Computed values

SevenNet-l3i5 (machine-learned potential) gives N₆NbTi₅ [P-3m1] an elastic constant C44 of 147.3 GPa, a Poisson's ratio (Hill average) of 0.304, a longitudinal speed of sound in a polycrystal of 8.800 km/s, a transverse speed of sound in a polycrystal of 4.673 km/s and an elastic Debye temperature of 725.7 K.

PET-OMat-S (machine-learned potential) gives BeSeTeZn [P3m1] an elastic constant C44 of 25.36 GPa, a Poisson's ratio (Hill average) of 0.262, a longitudinal speed of sound in a polycrystal of 4.382 km/s, a transverse speed of sound in a polycrystal of 2.489 km/s and an elastic Debye temperature of 289.0 K.

SevenNet-0 (machine-learned potential) gives GeTe3 [P4/mmm] an elastic constant C44 of 5.14 GPa and a Poisson's ratio (Hill average) of 0.353.

PET-OMAD-S (machine-learned potential) gives TiCu2Sb [P4/mmm] an elastic constant C44 of 60.75 GPa, a Poisson's ratio (Hill average) of 0.292, a longitudinal speed of sound in a polycrystal of 4.916 km/s, a transverse speed of sound in a polycrystal of 2.667 km/s and an elastic Debye temperature of 359.6 K.

BEEF-vdW predicts that Al₂CuRu [Fm-3m] has an elastic constant C44 of 102.5 GPa, a Drude plasma energy (mean over directions) of 6.311 eV, a resistivity times mean free path, ρλ (mean over directions) of 9.040 10⁻¹⁶ Ω m² and a Poisson's ratio (Hill average) of 0.349.

PET-MAD-S 1.6 (machine-learned potential) predicts that CaSSrTe [R3m] has an elastic constant C44 of 36.18 GPa, a Poisson's ratio (Hill average) of 0.242, a longitudinal speed of sound in a polycrystal of 4.566 km/s, a transverse speed of sound in a polycrystal of 2.664 km/s and an elastic Debye temperature of 283.7 K.

PET-OMat-S (machine-learned potential) predicts that Al₆Ga₂Mn [P-62m] has an elastic constant C44 of 21.55 GPa, a Poisson's ratio (Hill average) of 0.345, a longitudinal speed of sound in a polycrystal of 5.495 km/s, a transverse speed of sound in a polycrystal of 2.676 km/s and an elastic Debye temperature of 355.4 K.

MACE-MPA-0 (machine-learned potential) predicts that La3YIn4 [P4/mmm] has an elastic constant C44 of 31.17 GPa, a Poisson's ratio (Hill average) of 0.355, a longitudinal speed of sound in a polycrystal of 3.239 km/s, a transverse speed of sound in a polycrystal of 1.537 km/s and an elastic Debye temperature of 165.8 K.

PET-OMat-S+D3(BJ) (machine-learned potential) gives AlRbSi [P6₃/mmc] an elastic constant C44 of 8.27 GPa, a Poisson's ratio (Hill average) of 0.283, a longitudinal speed of sound in a polycrystal of 4.815 km/s, a transverse speed of sound in a polycrystal of 2.648 km/s and an elastic Debye temperature of 284.0 K.

PET-OMat-S (machine-learned potential) predicts that Co2Al3 [I4/mmm] has an elastic constant C44 of 122.5 GPa, a Poisson's ratio (Hill average) of 0.297, a longitudinal speed of sound in a polycrystal of 6.649 km/s, a transverse speed of sound in a polycrystal of 3.572 km/s and an elastic Debye temperature of 512.6 K.

PET-OMat-S (machine-learned potential) predicts that InAl2BSb4 [P-4m2] has an elastic constant C44 of 32.88 GPa, a Poisson's ratio (Hill average) of 0.280, a Vickers hardness (empirical estimate) of 4.029 GPa, a longitudinal speed of sound in a polycrystal of 4.237 km/s, a transverse speed of sound in a polycrystal of 2.342 km/s and an elastic Debye temperature of 254.5 K.

MACE-MPA-0 (machine-learned potential) predicts that Pb₄Ti₅ [I4/mmm] has an elastic constant C44 of 56.97 GPa, a Poisson's ratio (Hill average) of 0.301, a longitudinal speed of sound in a polycrystal of 3.812 km/s, a transverse speed of sound in a polycrystal of 2.032 km/s and an elastic Debye temperature of 247.8 K.

SG4 gives Cu2P [Fm-3m] an elastic constant C44 of 60.82 GPa, a Drude plasma energy (mean over directions) of 7.041 eV, a resistivity times mean free path, ρλ (mean over directions) of 8.144 10⁻¹⁶ Ω m², a Poisson's ratio (Hill average) of 0.335, a longitudinal speed of sound in a polycrystal of 5.648 km/s and a transverse speed of sound in a polycrystal of 2.815 km/s.

PET-OMAD-S (machine-learned potential) gives Cu₄RbS₃ [P4/mmm] an elastic constant C44 of 19.73 GPa, a Poisson's ratio (Hill average) of 0.330, a longitudinal speed of sound in a polycrystal of 3.752 km/s, a transverse speed of sound in a polycrystal of 1.890 km/s and an elastic Debye temperature of 243.8 K.

MACE-MPA-0 (machine-learned potential) predicts that CLu₄NO₂ [I4/mmm] has an elastic constant C44 of 101.7 GPa, a Poisson's ratio (Hill average) of 0.216, a longitudinal speed of sound in a polycrystal of 5.051 km/s, a transverse speed of sound in a polycrystal of 3.040 km/s and an elastic Debye temperature of 419.7 K.

SevenNet-0+D3(BJ) (machine-learned potential) gives RbNaCdS2 [I-4m2] an elastic constant C44 of 4.87 GPa and a Poisson's ratio (Hill average) of 0.335.

PET-MAD-S 1.6 (machine-learned potential) gives AlMg₄Sn [P4/mmm] an elastic constant C44 of 31.13 GPa, a Poisson's ratio (Hill average) of 0.244, a longitudinal speed of sound in a polycrystal of 5.366 km/s, a transverse speed of sound in a polycrystal of 3.124 km/s and an elastic Debye temperature of 352.5 K.

PET-OMat-S (machine-learned potential) predicts that Al₃Ru₄Ti [P4/mmm] has an elastic constant C44 of 101.5 GPa, a Poisson's ratio (Hill average) of 0.295, a longitudinal speed of sound in a polycrystal of 6.388 km/s, a transverse speed of sound in a polycrystal of 3.445 km/s and an elastic Debye temperature of 476.7 K.

PET-OMat-S (machine-learned potential) gives Cd4MgS5 [R3m] an elastic constant C44 of 15.66 GPa, a Poisson's ratio (Hill average) of 0.349, a longitudinal speed of sound in a polycrystal of 4.343 km/s, a transverse speed of sound in a polycrystal of 2.093 km/s and an elastic Debye temperature of 237.8 K.

BEEF-vdW gives CrRu₃ [Pm-3m] an elastic constant C44 of 215.5 GPa, a Poisson's ratio (Hill average) of 0.264, a longitudinal speed of sound in a polycrystal of 6.698 km/s, a transverse speed of sound in a polycrystal of 3.792 km/s and an elastic Debye temperature of 527.5 K.

PET-OMat-S (machine-learned potential) predicts that LaZn2P2 [I4/mmm] has an elastic constant C44 of 22.35 GPa, a Poisson's ratio (Hill average) of 0.313, a longitudinal speed of sound in a polycrystal of 4.615 km/s, a transverse speed of sound in a polycrystal of 2.408 km/s and an elastic Debye temperature of 301.1 K.

MACE-MPA-0 (machine-learned potential) predicts that Mn2Pt3Ni5 [P4/mmm] has an elastic constant C44 of 108.9 GPa, a Poisson's ratio (Hill average) of 0.324, a longitudinal speed of sound in a polycrystal of 4.743 km/s, a transverse speed of sound in a polycrystal of 2.419 km/s and an elastic Debye temperature of 343.2 K.

SevenNet-0 (machine-learned potential) predicts that La₂O₆PbTi [R-3] has an elastic constant C44 of 26.77 GPa, a Poisson's ratio (Hill average) of 0.335, a longitudinal speed of sound in a polycrystal of 4.631 km/s, a transverse speed of sound in a polycrystal of 2.308 km/s and an elastic Debye temperature of 310.0 K.

MACE-MPA-0 (machine-learned potential) gives AgSc₄Zr [P4/mmm] an elastic constant C44 of 44.25 GPa, a Poisson's ratio (Hill average) of 0.259, a longitudinal speed of sound in a polycrystal of 4.519 km/s, a transverse speed of sound in a polycrystal of 2.578 km/s and an elastic Debye temperature of 299.2 K.

PET-OMAD-S+D3(BJ) (machine-learned potential) gives BiSeI [P63mc] an elastic constant C44 of 15.89 GPa and a Poisson's ratio (Hill average) of 0.285.

r²SCAN gives UIr3 [Pm-3m] an elastic constant C44 of 140.8 GPa, a Poisson's ratio (Hill average) of 0.299, a longitudinal speed of sound in a polycrystal of 4.748 km/s, a transverse speed of sound in a polycrystal of 2.544 km/s and an elastic Debye temperature of 333.6 K. Experiment gives it a Debye temperature of 293 K (AuCu3 type, polycrystal, calorimetric, low-temperature specific heat).

PET-OMat-S (machine-learned potential) predicts that Be₄CdSe₂Te₃ [R3m] has an elastic constant C44 of 27.64 GPa, a Poisson's ratio (Hill average) of 0.254, a longitudinal speed of sound in a polycrystal of 4.412 km/s, a transverse speed of sound in a polycrystal of 2.534 km/s and an elastic Debye temperature of 295.0 K.

GGA-PBEsol gives Lu₆O₁₂Ta [R-3] an elastic constant C44 of 69.26 GPa, a highest zone-centre vibration of the computed cell of 763.3 cm⁻¹, a Poisson's ratio (Hill average) of 0.313, a longitudinal speed of sound in a polycrystal of 5.211 km/s, a transverse speed of sound in a polycrystal of 2.718 km/s and an elastic Debye temperature of 389.3 K.

PET-MAD-S 1.6 (machine-learned potential) gives Cu₂Ga₂MgZn [P-3m1] an elastic constant C44 of 5.58 GPa and a Poisson's ratio (Hill average) of 0.398.

PET-MAD-S 1.6 (machine-learned potential) gives ClCs₂LiO [P4/mmm] an elastic constant C44 of 7.80 GPa, a Poisson's ratio (Hill average) of 0.286, a longitudinal speed of sound in a polycrystal of 3.305 km/s, a transverse speed of sound in a polycrystal of 1.809 km/s and an elastic Debye temperature of 199.8 K.

PET-OMat-S (machine-learned potential) gives Ge₄NbRu₅ [P4/mmm] an elastic constant C44 of 46.55 GPa, a Poisson's ratio (Hill average) of 0.351, a longitudinal speed of sound in a polycrystal of 5.416 km/s, a transverse speed of sound in a polycrystal of 2.595 km/s and an elastic Debye temperature of 357.2 K.

SevenNet-l3i5 (machine-learned potential) predicts that SrAl2Ge2O8 [P-3] has an elastic constant C44 of 27.32 GPa, a Poisson's ratio (Hill average) of 0.313, a longitudinal speed of sound in a polycrystal of 6.014 km/s, a transverse speed of sound in a polycrystal of 3.140 km/s and an elastic Debye temperature of 423.1 K.